{"formula": "NaAgO", "sg": "I4/mmm", "xc": "r2SCAN", "elastic constant C11 [GPa]": 86.5, "elastic constant C12 [GPa]": 53.6, "elastic constant C13 [GPa]": 24.1, "elastic constant C33 [GPa]": 83.6, "elastic constant C44 [GPa]": 12.8, "elastic constant C66 [GPa]": 35.3}
{"formula": "L21 Fe2MnGe", "xc": "r2SCAN", "elastic constant C11 [GPa]": 164, "elastic constant C12 [GPa]": 118, "elastic constant C44 [GPa]": 119}
{"formula": "Y2MgZr", "sg": "P4/mmm", "xc": "r2SCAN", "elastic constant C11 [GPa]": 84.1, "elastic constant C12 [GPa]": 15.3, "elastic constant C13 [GPa]": 39.6, "elastic constant C33 [GPa]": 65.7, "elastic constant C44 [GPa]": 44.5, "elastic constant C66 [GPa]": 21.2}
{"formula": "ordered CuGa0.5Al0.5Te2", "sg": "I-4", "xc": "r2SCAN+rVV10", "elastic constant C11 [GPa]": 82.0, "elastic constant C12 [GPa]": 46.1, "elastic constant C13 [GPa]": 46.6, "elastic constant C33 [GPa]": 81.5, "elastic constant C44 [GPa]": 37.3, "elastic constant C66 [GPa]": 37.2}
{"formula": "Hf2ZrIn3", "sg": "Cmmm", "xc": "r2SCAN", "elastic constant C44 [GPa]": 84.1, "elastic constant C55 [GPa]": 84.1, "elastic constant C66 [GPa]": 64.6}
{"formula": "Ir3In4", "sg": "R-3m", "xc": "r2SCAN", "elastic constant C11 [GPa]": 246, "elastic constant C12 [GPa]": 132, "elastic constant C13 [GPa]": 108, "elastic constant C33 [GPa]": 247, "elastic constant C44 [GPa]": 51.9, "elastic constant C14 [GPa]": -5.6}
{"formula": "Ge2VF8", "sg": "P-1", "xc": "r2SCAN+U+rVV10", "elastic constant C24 [GPa]": 2.3, "elastic constant C25 [GPa]": 2.6, "elastic constant C26 [GPa]": -6.9, "elastic constant C34 [GPa]": -3.6, "elastic constant C35 [GPa]": 4.0, "elastic constant C36 [GPa]": -4.3}
{"formula": "Ag2Zn4Al3", "sg": "C2/m", "xc": "r2SCAN", "elastic constant C44 [GPa]": 23.9, "elastic constant C55 [GPa]": 42.3, "elastic constant C66 [GPa]": 19.8, "elastic constant C15 [GPa]": -6.6, "elastic constant C25 [GPa]": 3.1, "elastic constant C35 [GPa]": 14.9}
{"formula": "CsBiF6", "sg": "R-3", "xc": "r2SCAN", "elastic constant C11 [GPa]": 31.1, "elastic constant C12 [GPa]": 9.2, "elastic constant C13 [GPa]": 3.8, "elastic constant C33 [GPa]": 31.7, "elastic constant C44 [GPa]": 2.8, "elastic constant C14 [GPa]": -1.0}
{"formula": "Y3Pd3Al8", "sg": "C2/m", "xc": "r2SCAN", "elastic constant C46 [GPa]": -9.9}
{"formula": "HgV4O10", "sg": "C2/m", "xc": "r2SCAN+U", "elastic constant C11 [GPa]": 56.7, "elastic constant C12 [GPa]": 42.2, "elastic constant C13 [GPa]": 42.4, "elastic constant C22 [GPa]": 235, "elastic constant C23 [GPa]": 86.3, "elastic constant C33 [GPa]": 144}
{"formula": "C10H26IKN2O6", "sg": "P-1", "xc": "r2SCAN+rVV10", "elastic constant C11 [GPa]": 21.2, "elastic constant C12 [GPa]": 11.7, "elastic constant C13 [GPa]": 12.6, "elastic constant C22 [GPa]": 29.1, "elastic constant C23 [GPa]": 13.5, "elastic constant C33 [GPa]": 26.8}
{"formula": "C22H16N2O14", "sg": "P-1", "xc": "r2SCAN+rVV10", "elastic constant C44 [GPa]": 15.8, "elastic constant C55 [GPa]": 8.0, "elastic constant C66 [GPa]": 13.7, "elastic constant C14 [GPa]": -1.5, "elastic constant C15 [GPa]": 3.5, "elastic constant C16 [GPa]": -5.0}
{"formula": "PdSe6Cl2", "sg": "P21/c", "xc": "r2SCAN+rVV10", "elastic constant C44 [GPa]": 13.7, "elastic constant C55 [GPa]": 12.1, "elastic constant C66 [GPa]": 1.4, "elastic constant C15 [GPa]": 0.9, "elastic constant C25 [GPa]": -4.1, "elastic constant C35 [GPa]": 4.8}
{"formula": "Ca4N2Te", "sg": "Cmcm", "xc": "r2SCAN", "elastic constant C44 [GPa]": 42.2, "elastic constant C55 [GPa]": 37.1, "elastic constant C66 [GPa]": 26.7}
{"formula": "beryllium metaphosphate", "sg": "P21/c", "xc": "r2SCAN", "elastic constant C46 [GPa]": -1.6}